Simulation summary

WAlS3O in P-1 by DFT (PBEsol) → ρ_calc 5.170 g/cm^3, mean nearest-neighbour distance 2.178 Å, lattice constant a 5.378 Å, lattice parameter b 6.534 Å, lattice parameter c 6.730 Å, mean nearest-neighbour (NN) distance of oxygen for a coordination number of 3 2.191 Å
Ba3Fe2O6 in P21/c by r2SCAN+U → ρ_calc 4.96 g/cm^3, signed distance to the hull of all other phases (positive above) 43 meV/atom
ordered Pt3Si0.25Ge0.75 in P-42m by r2SCAN meta-GGA → ρ_calc 17.72 g/cm^3, mean nearest-neighbour distance 2.532 Å, lattice constant a 5.519 Å, lattice parameter c 7.958 Å, mean nearest-neighbour (NN) distance of germanium for a coordination number of 12 2.799 Å, mean nearest-neighbour (NN) distance of silicon for a coordination number of 12 2.772 Å
HfGeTe in P4/nmm by r2SCAN meta-GGA → ρ_calc 9.79 g/cm^3, signed distance to the hull of all other phases (positive above) 32 meV/atom, cohesive energy E_c 4.90 eV/atom, DOS at the Fermi level 0.12 per eV per atom [measured: density 9.88 g/cm³ (tetragonal, X-ray density)]
DyNiPtO4 in C2 by r2SCAN+U → ρ_calc 10.13 g/cm^3, signed distance to the hull of all other phases (positive above) 119 meV/atom
WO(PO4) in Pna21 by r2SCAN+U → ρ_calc 4.99 g/cm^3, signed distance to the hull of all other phases (positive above) 6 meV/atom
Sr2SiS4 in P21/m by r2SCAN meta-GGA → ρ_calc 3.19 g/cm^3, signed distance to the hull of all other phases (positive above) -60 meV/atom, cohesive energy E_c 4.68 eV/atom [measured: density 3.23 g/cm³ (monoclinic, X-ray density)]
PbHg2Sc3Hf3N5 in P3m1 by DFT (PBEsol) → ρ_calc 10.80 g/cm^3, signed distance to the hull of all other phases (positive above) 60 meV/atom, DOS at the Fermi level 0.36 per eV per atom
Ba12SrCa6 in R-3 by r2SCAN meta-GGA → ρ_calc 2.96 g/cm^3
amorphous Hf58La28Si8Ba6 oxide by r2SCAN+rVV10 (remark: a learned potential made the glass) → density d 7.60 g/cm^3
TaOI2Br in C2/m by r2SCAN+rVV10 → ρ_calc 6.04 g/cm^3, signed distance to the hull of all other phases (positive above) 7 meV/atom, cohesive energy E_c 4.50 eV/atom
amorphous Ge0.29Sb0.19Te0.23Se0.29 by r2SCAN+rVV10 (remark: a learned potential made the glass) → density d 5.28 g/cm^3
WInO4 in P-3m1 by HSE06 hybrid DFT → ρ_calc 5.287 g/cm^3, mean nearest-neighbour distance 1.903 Å, lattice constant a 5.895 Å, lattice parameter c 7.571 Å, mean distance between the tungsten site and the 4 closest atoms 1.776 Å
ordered HgSe0.5S0.5 in P3m1 by r2SCAN+rVV10 → ρ_calc 7.79 g/cm^3, signed distance to the hull of all other phases (positive above) 43 meV/atom, cohesive energy E_c 2.02 eV/atom, DOS at the Fermi level 0.01 per eV per atom
amorphous Co65B25Ta10 by r2SCAN meta-GGA (remark: a learned potential made the glass) → density d 9.69 g/cm^3
amorphous Ni0.82Al0.05P0.13 by r2SCAN meta-GGA (remark: a learned potential made the glass) → density d 8.18 g/cm^3